{"formula": "SnPt2S3Se3", "sg": "Cm", "xc": "LDA", "unit-cell volume [Å³]": 362.8, "number of atoms in the cell": 18}
{"formula": "hexagonal LiICl2", "sg": "P63/mmc", "xc": "r2SCAN+D3(BJ)-ATM", "cell volume [Å³]": 213.3, "number of formula units Z": 2}
{"formula": "tetragonal LaPb2", "sg": "I41/amd", "xc": "HSE06", "cell volume (12 atoms) [Å³]": 402.2}
{"formula": "triclinic As4OS3·H2O", "sg": "P1", "xc": "r2SCAN+D4", "cell volume [Å³]": 221.4, "number of formula units Z": 1, "volume per atom [Å³]": 20.13}